Computed values

Ag2W2O7 [P-1]; r²SCAN; shear modulus of elasticity 24 GPa; Young's modulus (Y) 65 GPa
non-crystalline ITZO (Sn:Zn:In = 35:35:30); r²SCAN (remark: a learned potential made the glass); ε(0) 14.730
hexagonal CaZr3N4 [P6_3/mmc, No. 194]; r²SCAN; V_zz at the Ca nucleus -3.47 ×10²¹ V/m²; electric field gradient asymmetry η at the calcium nucleus 0.00; abs(C_Q) for Ca 3.42 MHz; max. NQR freq. (Ca) 0.733 MHz
Pd2SbTe [P-6m2]; r2SCAN, intrinsic part, bands filled at 300 K; unconventional spin Hall conductivity (r²SCAN, spin polarisation along the spin flow) 366 ħ/e S/cm; σ_SH (r2SCAN) 148 ħ/e S/cm